Simulation summary

Q: What does PBEsol give for PbMg8Ge3 (No. 221)?
A: The transverse speed of sound in a polycrystal is 3.138 km/s and the elastic Debye temperature is 364.4 K.

Task: estimate the PBEsol result for AlYN2 (No. 156) (ε_biax = +1.5% in the (0001) plane).
Answer: transverse speed of sound in a polycrystal 3.213 km/s and elastic Debye temperature 443.5 K

Q: What does PBEsol give for ScY3Sb4 (No. 221)?
A: The transverse speed of sound in a polycrystal is 2.510 km/s and the elastic Debye temperature is 274.5 K.

Q: What does PBEsol give for ordered ZnSe0.25S0.75 (No. 215)?
A: The transverse speed of sound in a polycrystal is 2.709 km/s and the elastic Debye temperature is 332.2 K.

Task: estimate the PBEsol result for HfNbC2 (P4/mmm).
Answer: transverse speed of sound in a polycrystal 4.418 km/s and elastic Debye temperature 643.0 K

Task: estimate the PET-OMAD-S (machine-learned potential) result for ordered Ba0.5Ca0.5S (No. 123).
Answer: transverse speed of sound in a polycrystal 2.889 km/s and elastic Debye temperature 315.5 K

Q: What does PET-OMAD-S (machine-learned potential) give for Sr4H4Br3Cl (No. 107)?
A: The transverse speed of sound in a polycrystal is 2.240 km/s and the elastic Debye temperature is 271.4 K.

Q: What does PET-OMAD-S (machine-learned potential) give for ordered Rb0.5K0.5F (No. 123)?
A: The transverse speed of sound in a polycrystal is 2.202 km/s and the elastic Debye temperature is 266.2 K.